r²SCAN with HSE06 band edges gives Cr on Sc's site in ScVO2(SeO3)2 in P21/c (in the growth that favours it most) a formation energy with Fermi level at valence band top (charge +3) of -0.02 eV, a formation energy with Fermi level at valence band top (charge 0) of 0.75 eV and a formation energy with Fermi level at valence band top (charge -1) of 3.91 eV. r²SCAN+U predicts that FeTaO4 in Pbcn (at 600 K) has a median free path (heat carriers) of 12 nm, a median speed (heat carriers) of 2.9 km/s and a median lifetime (heat carriers) of 4.3 ps. DFT (r2SCAN) gives SrInSn₂ in P4/mmm a resistivity times mean free path along worst axis of 33.6 ×10⁻¹⁶ Ω m². r²SCAN+rVV10 gives the orthorhombic ScAlO₃(001)/cubic LiCl(100) interface a work of separation of 0.757 J/m², a shortest distance across of 1.89 Å and an interface dipole of 0.629 eV. DFT (r2SCAN) predicts that V₂Ni₃Pd₂ in C2/m has an electrons per atom (filled shells, V 3d) of 3.9, a band centre from the Fermi level (filled shells, V 3d) of -2.22 eV, an electrons per atom (filled shells, Ni 3d) of 8.8, a band centre from the Fermi level (filled shells, Ni 3d) of -1.95 eV, an electrons per atom (filled shells, Pd 4d) of 9.2 and a band centre from the Fermi level (filled shells, Pd 4d) of -3.91 eV. DFT (r2SCAN) gives AcRh(AsO₄)₂ in C2/m an energy above hull of 42 meV/atom, a cohesive energy of 4.96 eV/atom, a density of 6.11 g/cm³ and a formation energy with spin-orbit coupling of -1.839 eV/atom. HSE06+SOC predicts that Si₂Se in Cmcm has a undoped conductivity over relaxation time (a, 300 K) of 0.00037 ×10¹⁸ per Ω m s, a undoped conductivity over relaxation time (a, 600 K) of 0.11 ×10¹⁸ per Ω m s, a undoped conductivity over relaxation time (a, 900 K) of 0.95 ×10¹⁸ per Ω m s, a undoped conductivity over relaxation time (b, 300 K) of 5.4e-05 ×10¹⁸ per Ω m s, a undoped conductivity over relaxation time (b, 600 K) of 0.016 ×10¹⁸ per Ω m s and a undoped conductivity over relaxation time (b, 900 K) of 0.12 ×10¹⁸ per Ω m s. r²SCAN shifted to the HSE06 gap+SOC predicts that K₄Pa₃TaN₈ in R3̄m has a refractive index at long wavelengths of 2.43, an electronic permittivity of 5.92, a refractive index at 589 nm of 2.60, a birefringence at long wavelengths of 0.446, a birefringence at 589 nm of 0.563 and an onset of direct absorption at 1 per μm of 2.72 eV.